DFT results

HSE06 hybrid DFT run on Au1 S8 Sn3 Tl2 (R3m, No. 160) finished: calculated energy gap for one spin direction = 1.78 eV
HSE06 hybrid DFT run on Pr5Fe2O12 (C2/m) (remark: 4f levels left out) finished: calculated energy gap for one spin direction = 2.74 eV
HSE06 hybrid DFT run on Mg1 Na1 O8 S2 (P-3m1, No. 164) finished: calculated energy gap for one spin direction = 8.02 eV
HSE06 hybrid DFT run on Cl12 Na5 V3 (P-62m, No. 189) finished: calculated energy gap for one spin direction = 6.20 eV
HSE06 hybrid DFT run on B1 Eu3 N3 (P4/mmm, No. 123) finished: calculated energy gap for one spin direction = 2.38 eV
HSE06 hybrid DFT run on Ni1 O6 Ra2 Ta1 (Fm-3m, No. 225) finished: calculated energy gap for one spin direction = 4.47 eV
HSE06 hybrid DFT run on Gd2VZnAs2O2 (P-4m2) finished: calculated energy gap for one spin direction = 2.02 eV
HSE06 hybrid DFT run on Ag2 Bi1 F8 Pb1 (P-1, No. 2) finished: calculated energy gap for one spin direction = 4.51 eV